Li₈In₃ intermetallic (space group #166), (0001) surface
functional: r2SCAN
remark: on the second side of (0001), next to Li
E_a(H₂* dissociation, r2SCAN): 0.36 eV
dissociative adsorption barrier of gas-phase H₂ (r2SCAN): 0.31 eV
transition-state (TS) energy for H₂ splitting at the r2SCAN level: 0.31 eV

LaY₂Pt₉ intermetallic (space group #166), (0001) surface
functional: r2SCAN
remark: on the Pt side of (0001), next to Pt
E_a(H₂* dissociation, r2SCAN): 0.01 eV
E_ads(dissociated H₂, adjacent fragments, r2SCAN): -0.51 eV
transition-state (TS) energy for H₂ splitting at the r2SCAN level: -0.27 eV